r2SCAN+rVV10 predicts that BiTeSe (No. 12) has a C$_{46}$ of 4.3 GPa.